DFT results

crystal  space group  system  theory  remark  result
orthorhombic platinum fluoride PtF4  Fdd2, orthorhombic  hole transport  r2SCAN + spin-orbit coupling  The undoped crystal's own electrons and holes change the coefficient by 10 μV/K or more up to 10¹⁸ per cm³ at 900 K, and the second set's often at heavier doping and lower temperature too. Those values hang on the gap, and on giving electrons and holes the same relaxation time. r2SCAN usually makes a gap too narrow. HSE06 gives these bands a gap of 3.33 eV; The holes are so heavy that they may hop rather than move in bands, which the calculation assumes  600 K Seebeck coefficient when doped to 1e+18 carriers per cubic centimeter 845 μV K⁻¹; 600 K Seebeck coefficient when doped to 1e+19 carriers per cubic centimeter 647 μV K⁻¹; 600 K Seebeck coefficient when doped to 1e+20 carriers per cubic centimeter 448 μV K⁻¹; 600 K Seebeck coefficient when doped to 1e+21 carriers per cubic centimeter 249 μV K⁻¹
hexagonal SrIn intermetallic  P6_3/mmc, hexagonal  -  GGA-PBEsol  doubtful  mean density of states in a window of roughly ±0.2 eV centred on EF 0.705 states/eV per atom
monoclinic yttrium indium tungsten nitride YInW2N6  C2/c, monoclinic  -  r²SCAN  -  ΔEf -0.67 eV/atom
rhombohedral calcium zirconium antimonide CaZrSb2  R-3m, rhombohedral  -  r2SCAN+rVV10  -  number of electrons in occupied 4d states per Zr atom 2.9; DOS-weighted average of E − EF over occupied Zr 4d states -2.46 eV; number of electrons in occupied 5s states per Sb atom 1.7; DOS-weighted average of E − EF over occupied Sb 5s states -9.22 eV; number of electrons in occupied 5p states per Sb atom 4.2; DOS-weighted average of E − EF over occupied Sb 5p states -2.37 eV
hexagonal Re(0001)/orthorhombic antiperovskite Sr3SiO(100) junction  -  -  r2SCAN+rVV10  -  minimum atom–atom distance between film and substrate 2.51 angstrom; interfacial dipole 3.09 eV
hexagonal YRhBi intermetallic  P-62m, hexagonal  -  r²SCAN  -  N_4d(EF) of Y in states/(eV·Y atom) 0.38; N_4d(EF) of Rh in states/(eV·Rh atom) 0.57; N_6s(EF) of Bi in states/(eV·Bi atom) 0.071; N_6p(EF) of Bi in states/(eV·Bi atom) 0.28
monoclinic TeSe2  C2, monoclinic  at 300 kelvin  r2SCAN+rVV10  -  median group velocity of heat-carrying phonons along the direction of highest thermal conductivity 1.6 km/s; median τ of heat-carrying phonons along the κ_max direction 11 ps
P4mm BaTiO3(110), distorted by relaxation, on monolayer MoSe2  -  -  r2SCAN+rVV10  it rests on a soft mode; an idealized interface; this method failed its lab check  inverse interfacial capacitance density including ionic relaxation 7.6 m²/F; extra SiO₂-equivalent thickness with electronic and lattice screening 2.6 angstrom
tetragonal SrCuAg intermetallic  I-4m2, tetragonal  -  r²SCAN  -  real part of the dielectric function at 633 nm -8.7; optical dielectric constant (imaginary part, 633 nm) 14
monoclinic thallium chromium uranium selenide Tl3Cr2USe6  C2/m, monoclinic  -  HSE06  -  calculated energy gap 0.00 eV
C22H28CoN2O10  P-1  -  r2SCAN+rVV10  -  ratio of bulk modulus to shear modulus 2.81; longitudinal wave velocity 3.68 km/s; transverse elastic wave velocity vt 1.81 km/s; Debye sound velocity vD 2.03 km/s; ΘD 289 K; minimum lattice thermal conductivity κ_min 0.93 W/mK
triclinic AgSO4  P-1, triclinic  -  r²SCAN  -  G 16.3 GPa; Young's modulus (Y) 41.6 GPa; negative ratio of transverse to axial strain 0.27; mass density 4.13 g/cm3; bulk modulus of elasticity 25.0 GPa; universal anisotropic index 5.0
orthorhombic Zr3Pd3In2Al intermetallic  Amm2, orthorhombic  -  r²SCAN  -  number of electrons in occupied 4d states per Zr atom 2.9; DOS-weighted average of E − EF over occupied Zr 4d states -2.35 eV; number of electrons in occupied 4d states per Pd atom 9.2; DOS-weighted average of E − EF over occupied Pd 4d states -4.04 eV; number of electrons in occupied 5s states per In atom 1.1; DOS-weighted average of E − EF over occupied In 5s states -6.30 eV
orthorhombic yttrium molybdenum germanide Y2Mo3Ge4  Pnma, orthorhombic  -  r²SCAN  -  elastic modulus c44 109 GPa; elastic modulus c55 88.1 GPa; elastic modulus c66 91.8 GPa
hexagonal lithium aluminum oxide LiAlO2  P6_3/mmc, hexagonal  pressurized to 8 GPa  HSE06  -  calculated smallest direct gap 5.955 eV; hole eff. mass (directional harmonic avg.) 1.210 m_e
orthorhombic PdGa6 intermetallic  Cmcm, orthorhombic  -  r²SCAN  -  N_4d(EF) of Pd in states/(eV·Pd atom) 0.16; N_4s(EF) of Ga in states/(eV·Ga atom) 0.080; N_4p(EF) of Ga in states/(eV·Ga atom) 0.22
triclinic cadmium vanadium oxide Cd2V2O7  P-1, triclinic  -  r²SCAN  -  ratio of bulk modulus to shear modulus 2.92; longitudinal wave velocity 5.61 km/s; transverse elastic wave velocity vt 2.72 km/s; Debye sound velocity vD 3.05 km/s; ΘD 389 K; minimum lattice thermal conductivity κ_min 1.1 W/mK
orthorhombic CrSBr(001)/trigonal MgCl2(0001) heterojunction  -  -  r2SCAN+rVV10 with HSE06 band edges  -  valence band offset of CrSBr with respect to MgCl2 1.99 eV; conduction band offset of CrSBr with respect to MgCl2 -3.28 eV
rhombohedral francium lead fluoride Fr6PbF8  R-3, rhombohedral  -  r²SCAN  -  electric field gradient Vzz at Fr -8.47 ×10²¹ V/m²; asymmetry parameter η of the Fr EFG tensor 0.97; electric field gradient Vzz at Pb 0.98 ×10²¹ V/m²; asymmetry parameter η of the Pb EFG tensor 0.00
orthorhombic La4CoIr intermetallic  Cmmm, orthorhombic  -  r²SCAN  -  electric field gradient Vzz at Co -5.58 ×10²¹ V/m²; asymmetry parameter η of the Co EFG tensor 0.63; size of the Co NMR quadrupolar coupling CQ 56.6 MHz; highest Co NQR frequency 11.6 MHz
Sc3Mg2Zr  P4/mmm  -  r²SCAN  metallic, and in good metals electrons carry most of the heat  ratio of bulk modulus to shear modulus 1.70; longitudinal wave velocity 5.61 km/s; transverse elastic wave velocity vt 3.22 km/s; Debye sound velocity vD 3.58 km/s; ΘD 371 K; minimum lattice thermal conductivity κ_min 0.81 W/mK
orthorhombic KEuPSe4  Pnma, orthorhombic  -  r2SCAN+rVV10  -  electron density-of-states effective mass 1.4 m_e; conduction band effective density of states Nc at 300 K 4.4e+19 per cm³; energy separation to the next conduction band of the same spin 0.00 eV; energy distance to the bottom of the conduction band of opposite spin 0.04 eV; valence-band density-of-states effective mass 20 m_e; NV (300 K) 2.3e+21 per cm³
orthorhombic titanium iron germanide TiFeGe2  Pbam, orthorhombic  -  r²SCAN  metallic, and in good metals electrons carry most of the heat  ratio of bulk modulus to shear modulus 1.70; longitudinal wave velocity 5.77 km/s; transverse elastic wave velocity vt 3.31 km/s; Debye sound velocity vD 3.68 km/s; ΘD 450 K; minimum lattice thermal conductivity κ_min 1.2 W/mK
delafossite AgFeO2  R-3m, rhombohedral  -  r2SCAN+U  -  hole effective mass in the ab plane 1.6 m_e; mh* (∥ c) 2.1 m_e